## GeSi3 [R3m]
HSE06@PBE results
calculated minimum direct band gap: 1.776 eV